Computed values

the spinel ZnCo2O4(311) surface (spin polarization neglected) was studied in r2SCAN+U, where its surface energy equals 2.37 J/m2.

Within r2SCAN, the (001) surface of Sc2SiTe in I41/amd is found to have a surface energy of 0.69 J/m2.

the Bi2Sn3Te6(11-1) surface in C2/m was studied in r2SCAN+rVV10, where its surface energy equals 0.32 J/m2.

the In2SiTe(101) surface in I-42d was studied in r2SCAN+rVV10 (remark: may be polar), where its surface energy equals 0.74 J/m2.

the IrSbAs(110) surface in P2_1/c (8.5 Å thick film) was studied in SevenNet-0 (machine-learned potential), where its surface energy equals 1.15 J/m2.

the VB3(010) surface in C2/m (terminated by VB3 over VB3) was studied in r2SCAN, where its surface energy equals 3.60 J/m2.

the Ti2MnFe(110) surface in P4/mmm (4.1 Å thick film) was studied in PBEsol, where its surface energy equals 2.63 J/m2.

Within r2SCAN+rVV10, the Li2MgSnSe4(001) surface in P2_1 is found to have a surface energy of 0.42 J/m2.

Within r2SCAN+rVV10, the Rb8Ce2GdTaS12(10-2) surface in C2 is found to have a surface energy of 0.36 J/m2.

the CuMgVO4(010) surface in Cmcm (terminated by 2 O over Cu) was studied in r2SCAN, where its surface energy equals 0.59 J/m2.

Within r2SCAN, the (331) surface of LaMo2Al20 in Fd-3m is found to have a surface energy of 1.14 J/m2.

the Rh2Pt5(310) surface in C2/m was studied in r2SCAN, where its surface energy equals 2.15 J/m2.

The (111) surface of KPtIn6 in P4/mmm was studied in r2SCAN, where its surface energy equals 0.67 J/m2.

the IrNiSn4(101) surface in P4/mmm (10.9 Å thick film) was studied in r2SCAN, where its surface energy equals 0.71 J/m2.

Within mBEEF, the (10-11) surface of CdPbO3 in R-3 (9.3 Å film) (remark: doubtful: it includes the strain energy of another functional's geometry) is found to have a surface energy of 1.02 J/m2.

the LiMnP(11-21) surface in P-62m was studied in r2SCAN, where its surface energy equals 0.75 J/m2.

the Cu2NiSi(001) surface in P2_1/m (spin polarization neglected) was studied in r2SCAN, where its surface energy equals 1.33 J/m2.

Within r2SCAN, the V3BO6(210) surface in Pnma is found to have a surface energy of 1.43 J/m2.

Within r2SCAN, the Mg16Hf7TaO32(001) surface in C2/m is found to have a surface energy of 0.82 J/m2.

The (001) surface of Fe4Pd4Ni in I4/mmm (3.6 Å film) was studied in HSE06 (remark: doubtful: it includes the strain energy of another functional's geometry), where its surface energy equals 1.56 J/m2.

Within r2SCAN, the WMo2(010) surface in Fmmm (terminated by WMo2 over WMo2) is found to have a surface energy of 3.19 J/m2.

Within GAM, the FePd5Cu6(001) surface in Immm (17.2 Å thick film) (remark: doubtful: it includes the strain energy of another functional's geometry) is found to have a surface energy of 1.19 J/m2.

Within r2SCAN, the BaCuO2(10-10) surface in P3_121 (11.4 Å thick film) is found to have a surface energy of 0.73 J/m2.

Within r2SCAN+rVV10, the (301) surface of In3SbSe3 in Pnma (remark: perhaps lowered by a distortion) is found to have a surface energy of 0.55 J/m2.

the Pb4CdS5(001) surface in I4/m (11.7 Å thick film) was studied in HISS (remark: doubtful: it includes the strain energy of another functional's geometry), where its surface energy equals 0.12 J/m2.

the Fe6Ge5(11-2) surface in C2/m was studied in r2SCAN, where its surface energy equals 1.26 J/m2.

the HfTi2Pt4Sb4(001) surface in I-42m (terminated by half a plane of HfSb2 over 2 Pt) was studied in r2SCAN, where its surface energy equals 1.70 J/m2.

Within MACE-MPA-0 (machine-learned potential), the (100) surface of SrAuP in I41md (6.4 Å film) is found to have a surface energy of 0.84 J/m2.

Within PBEsol, the Ti8Si(31-2) surface in C2/m is found to have a surface energy of 2.15 J/m2.

the K2AuAgO4(010) surface in Amm2 (8.6 Å thick film) was studied in r2SCAN, where its surface energy equals 0.23 J/m2.

the Cu2ZnSiTe3S(010) surface in Cm was studied in r2SCAN, where its surface energy equals 0.49 J/m2.

Within r2SCAN, the Fe5Pt2Pd2Ni(110) surface in P4mm (3.7 Å thick film) is found to have a surface energy of 2.09 J/m2.